crystal & space group & theory & remark & result \\
\hline
HfO₈TiZr₂ & Pm & r2SCAN & - & cell volume 238.8 Å³; number of atoms in the cell 12 \\
wurtzite MgO & - & AM05 & - & cell volume (4 atoms) 47.89 Å³ \\
Cu₄PbS₈SnZn₂ & Pm & PET-OMAD-S (machine-learned potential) & - & cell volume (Z = 1) 316.2 Å³; volume per atom 19.77 Å³ \\
NiSi3P4 & I-42m & r2SCAN & - & cell volume 277.1 Å³; number of atoms in the cell 16; volume per atom 17.32 Å³ \\
SrInVO4 & I4mm & PBEsol & - & cell volume 180.7 Å³; number of formula units Z 2 \\
scacchite (MnCl2) & R-3m & rev-vdW-DF2 & not the ground state & cell volume (hexagonal axes, Z = 3) 201.8 Å³ \\
In₂O₆SnSr & R3 & HSE06 & - & cell volume (hexagonal axes, 30 atoms) 396.3 Å³ \\
HfMgO₃ & R3c & HSE06 & - & cell volume (hexagonal axes) 341.1 Å³; number of atoms in the cell 30; volume per atom 11.37 Å³ \\